Calculated properties

Formula	Functional	Spacing [Å]
Ag(111)/LaAlO$_3$(10$\bar{1}$4) (rhombohedral perovskite structure)	r²SCAN+rVV10	2.22
V(110)/SrO(001) (rock salt structure)	r²SCAN+rVV10	2.41
Ir(111)/Ti-terminated Ti$_5$Si$_3$(10$\bar{1}$1) (Mn5Si3 structure)	r²SCAN+rVV10	1.48
TiAl(101)/O-terminated PtCoO$_2$(0001) (delafossite structure)	r²SCAN+rVV10	1.18
CuPd(110)/La$_2$SiO$_5$(100) (X1 oxyorthosilicate structure)	r²SCAN+rVV10	2.29
Au(111)/Li$_3$PO$_4$(110) (lithiophosphate structure)	r²SCAN+rVV10	2.50